Calculated properties

triclinic ZnC₆H₂O₄N₂·2H₂O [P-1], missing Zn atom (v_Zn), at the chemical potentials of the host's decomposition phases by r2SCAN+rVV10 with HSE06 band edges (remark: further charges may be stable) => formation energy (charge +2, Fermi level at VBM) 1.29 eV, formation energy (charge -1, Fermi level at VBM) 8.19 eV, formation energy (charge -2, Fermi level at VBM) 9.29 eV